Computed values

Crystal & Space group & Theory & Electrons per atom (filled shells, Sb 5p) & Band centre from the valence band top (filled shells, Sb 5p) [eV] \\
\hline
Rb$_{2}$PdSb$_{2}$ & Cmcm, no. 63 & r2SCAN+rVV10 & 3.8 & -1.73 \\